Computed values

## CeIrGeH (P-6m2)
r²SCAN results
E_hull: 16 meV/atom
cohesive energy Ec: 5.12 eV/atom
DOS at EF: 0.72 per eV per atom
γ_bare: 6.84 mJ/(mol K²)
calculated density: 10.78 g/cm³
formation energy with SOC: -0.798 eV/atom

## V2Te (P4/nmm)
r2SCAN+rVV10 results
E_hull: 221 meV/atom
cohesive energy Ec: 4.33 eV/atom
DOS at EF: 0.55 per eV per atom
γ_bare: 3.93 mJ/(mol K²)
calculated density: 6.93 g/cm³
formation energy with SOC: -0.197 eV/atom